Simulation summary

| compound | symmetry | system | theory | remark | result |
|---|---|---|---|---|---|
| orthorhombic-I hafnia | Pbca | erbium-on-hafnium substitution (Er_Hf) | r²SCAN with HSE06 band edges | - | unpaired electrons outside 4f shells (charge +1) 0.00; unpaired electrons outside 4f shells (charge 0) 1; unpaired electrons outside 4f shells (charge -1) 0.00 |
| ZnRhF5 | C2/c | Dy on Zn's site | r²SCAN with HSE06 band edges | further charges may be stable | unpaired electrons outside 4f shells (charge +1) 0.00; unpaired electrons outside 4f shells (charge 0) 1 |
| TiGeO4 | P21/c | promethium-on-titanium substitution (Pm_Ti) | r²SCAN with HSE06 band edges | further charges may be stable | unpaired electrons outside 4f shells (charge 0) 1; unpaired electrons outside 4f shells (charge -1) 0.00 |